First-principles data

Sr3SeTe2 in P-3m1 by MS0 => calculated minimum direct band gap 2.983 eV
Ba2ZnAl4Ge3 in P-4m2 by r²SCAN => absolute value of the nuclear quadrupole coupling constant of zinc 14.4 MHz, highest Zn NQR frequency 4.33 MHz
CaAg₄Br₈ (calcium silver bromide) in R3̄m by r2SCAN+rVV10 => Ag–Br nearest-neighbor distance 2.69 Å, Ca–Br nearest-neighbor distance 2.85 Å
Sr₂ZrNbO₆ (strontium zirconium niobium oxide) in Fm3̄m by r²SCAN => elastic modulus c11 359 GPa, elastic modulus c12 86.3 GPa, elastic modulus c44 65.6 GPa
intermetallic CaMg₄Au₂ in P4₂/mnm by r²SCAN => V/N 21.9 Å3/atom
Rb3K3TeS2Se3 in R3 by AM05 => calculated bandgap energy 0.87 eV
intermetallic Sc₂Co in I4/mcm by r²SCAN => DOS(EF) 0.97 per eV per atom
CuGaSnS4 in I-4, temperature: 300, mass of: Sn, mass: 70.0 by Boltzmann equation in r2SCAN, with Sn's mass set to 70 => off-diagonal share of the phonon thermal conductivity at 300 K from r2SCAN Boltzmann transport with one atomic species assigned a different mass 0.78 %, Γ_4ph/Γ_total of heat-carrying phonons at 300 K (r2SCAN, BTE, mass of one element changed) 16.3 %, mean free path Λ50 at which the normalized cumulative κ_lat reaches 0.5 (r²SCAN BTE, one element's mass modified, T = 300 K) 143.4 nm, a-axis lattice thermal conductivity κ_lat at 300 K with mass substitution on one element (r2SCAN, phonon BTE) 8.65 W/(m K), κl,b (300 K, BTE, r2SCAN, mass substitution on one element) 8.65 W/(m K), lattice thermal conductivity along the c axis at 300 K (BTE, r2SCAN, one element's mass modified) 11.58 W/(m K)